Simulation summary

We ran r2SCAN on Bi2Ir (space group P21/c) and found that its net moment is 0.00 μB/formula unit.

When Hf4CN3 (space group P63mc) is calculated with r2SCAN, the net moment is 0.00 μB/formula unit.